SBN50 (BaSrNb$_{4}$O$_{12}$) in P2/m by WC (remark: doubtful: it includes the strain energy of another functional's geometry) → energy relative to the composition-weighted average of BaNb$_{2}$O$_{6}$ and SrNb$_{2}$O$_{6}$ in their Pbam forms 3.477 meV per atom